Computed values

1. Ta2Ni3Ge in P63/mmc: r²SCAN unscreened intraband plasma energy 3.31 eV, minimum unscreened plasma energy over polarizations 2.81 eV, lowest plasmon frequency 20.99 eV, −ε1/ε2 at 633 nm 0.00, fraction of incident sunlight absorbed by an opaque specimen 41 %, T_vis of a 10 nm film 22 %